{"formula": "Ac2CaTe2F4", "sg": "P-3m1, trigonal", "xc": "HSE", "magnetic moment [μB/formula unit]": 0.00}
{"formula": "intermetallic Rh5HgGa4", "sg": "P4/mmm, tetragonal", "xc": "r²SCAN", "magnetic moment [μB/formula unit]": 0.00}